Au₄Y [I4/mmm] | DFT-r2SCAN | unit cell volume (10 atoms) 203.0 Å³
vacancy-ordered double perovskite SnRb₂Br₆ | PET-OMAD-S (machine-learned potential) | unit cell volume 1200 Å³ | number of formula units Z 4
Ni₂ZnBr₆ [P-31m] | rVV10 | unit cell volume 220.5 Å³ | number of atoms in the cell 9 | volume per atom 24.50 Å³
SrYNi10 [Pmmm] | DFT-r2SCAN | unit cell volume (12 atoms) 164.3 Å³
ordered AlP₀.₈₇₅As₀.₁₂₅ [Cm] | DFT-PBEsol | unit cell volume (32 atoms) 682.9 Å³
WTi₂Mg [P4/mmm] | HISS | unit cell volume 70.76 Å³ | number of formula units Z 1
HgInO [P4/mmm] | SevenNet-l3i5 (machine-learned potential) (remark: doubtful: it relaxed to a cell whose proportions differ from the given one's by over 8%) | unit cell volume (Z = 1) 56.56 Å³ | volume per atom 18.85 Å³
BeLiN [P6₃/mmc] | DFT-r2SCAN | unit cell volume 46.01 Å³ | number of formula units Z 2